## La2PtAu2 (C2/m)
DFT-r2SCAN results
Bader partial charge averaged over La sites: 1.60 e
Bader partial charge averaged over Pt sites: -1.12 e
Bader partial charge averaged over Au sites: -1.04 e